Computed values

Crystal & Space group & System & Functional & Remark & Electron effective mass [electron masses] \\
\hline
BiNaS4Sr2 & Imma & - & r²SCAN+rVV10 & - & 0.40 \\
lithium hexafluorostannate & P321 & - & hybrid DFT (HSE06) & - & 0.75 \\
gallium niobate & C2/m & - & DFT (LDA) & - & 1.73 \\
C18H20O & P-1 & - & r²SCAN+rVV10 & - & 17.00 \\
CaCuP & P63/mmc & - & HSE06+SOC & - & 0.73 \\
C14H12F12I2N2 & P-1 & at 6 GPa & HSE06+D3(BJ) & doubtful & 5.30 \\
PaAt4 & C2/m & - & r²SCAN+rVV10 & - & 28.00 \\
SrV13O18 & P1 & - & r²SCAN+U & - & 15.00 \\
ErRb2Se4Tb & P2/m & - & r²SCAN+rVV10 & - & 0.52 \\
Br6LaNaSr & P3 & - & DFT-PBEsol & doubtful & 6.15 \\
CsKNaSb & P-3m1 & - & r²SCAN+rVV10 & - & 0.19 \\
ordered Ba0.5Sr0.5InAlTe4 & P422 & - & DFT-PBEsol & - & 0.21 \\
AuCa2N & R3m & - & DFT-PBEsol & - & 0.14 \\
LuO2Rb & R-3m & - & DFT (r2SCAN) & - & 0.56 \\
AsBiIr & P21/c & - & DFT (r2SCAN) & - & 0.33 \\
GeSeTe3Zr & Cmc21 & - & r²SCAN+rVV10 & - & 0.54 \\